Calculated properties

* LiEuCu2P2 (P-3m1): r2SCAN unit cell volume (6 atoms) 93.84 Å³
* CaLaCrVO$_{6}$ (Pc): r2SCAN volume of the unit cell 225.2 Å³, number of atoms in the cell 20, volume per atom 11.26 Å³
* Ba2PdSn3 (P6/mmm): r2SCAN cell volume (12 atoms) 395.3 Å³, volume per atom 32.94 Å³
* Fr$_{2}$LiTaSe$_{4}$ (Fddd): r2SCAN+rVV10 volume of the unit cell 2268 Å³, number of formula units Z 8, volume per atom 35.44 Å³
* CsLa(SeO$_{4}$)$_{2}$ (P2$_{1}$/c): r2SCAN cell volume V (Z = 4) 819.4 Å³
* Cs3ScICl5 (C2/c): r2SCAN+rVV10 cell volume (80 atoms) 2804 Å³, volume per atom 35.05 Å³
* SnGeSb$_{4}$Te$_{8}$ (C2/m): rev-vdW-DF2 unit cell volume 891.6 Å³, number of formula units Z 2
* Co$_{3}$Ni (P$\bar{6}$m2): SOGGA11 conventional cell volume (Z = 1) 45.93 Å³
* LiLu$_{2}$RuO$_{6}$ (P2$_{1}$/c): PET-OMat-S (machine-learned potential) cell volume V (20 atoms) 220.6 Å³
* Mn2PtPd3Ni6 (Pmm2): MACE-MPA-0 (machine-learned potential) cell volume (12 atoms) 155.8 Å³
* YIrP2 (I-4m2): PET-OMat-S (machine-learned potential) cell volume 147.5 Å³, number of atoms in the cell 8, volume per atom 18.44 Å³
* lithium bismuthate (LiBiO$_{3}$) (R3c): LDA volume of the conventional unit cell (hexagonal axes) 343.2 Å³, number of atoms in the cell 30, volume per atom 11.44 Å³